DFT results

When Sr$_2$ScP$_2$ (Ibam, No. 72) is calculated with r2SCAN+rVV10, the magnitude of the Sc quadrupole coupling constant is 20.8 MHz, the highest zero-field quadrupole resonance frequency of the Sc nuclei is 4.06 MHz, the V$_{zz}$(P) is 1.98 ×10²¹ V/m² and the η$_Q$(P) is 0.69.